DFT results

* Y7Mg3Ru4Cl2 in P4mm: r2SCAN+rVV10 total magnetic moment per formula unit 0.00 μB
* Cd12Gd3La in P-6m2: DFT-HSE06 (remark: another spin order may be lower) total magnetic moment 22.31 μB per formula unit
* Rb2MoBr6 in Fm-3m: r2SCAN+U+rVV10 net moment 2.00 μB/formula unit
* Cs4MnCu3F12 in Im-3m: DFT-r2SCAN (remark: another spin order may be lower) total magnetic moment per formula unit 6.8 μB
* AuBaPt in P6_3/mmc: r2SCAN+rVV10 net magnetic moment 0.00 μB/formula unit
* FOV in P2_1/m: r2SCAN+U+rVV10 magnetic moment 2.00 μB/formula unit
* PbSb2O6-type MnO6Sb2: r2SCAN+U magnetic moment 0.00 μB per formula unit
* CaNbVO6 in P1: r2SCAN+rVV10 total spin moment per formula unit 0.00 μB
* FePt2Pd2Ni3 in P2/m: DFT-PBEsol (remark: another spin order may be lower) magnetic moment 6.31 μB per formula unit
* Tc2As3 in P-1: DFT-r2SCAN net moment per formula unit 0.00 μB
* AlB2Fe2 MAB phase: MS-PBEl magnetic moment per formula unit 2.89 μB
* Mg2ZrCu in P4/nmm: DFT-r2SCAN net moment 0.00 μB/formula unit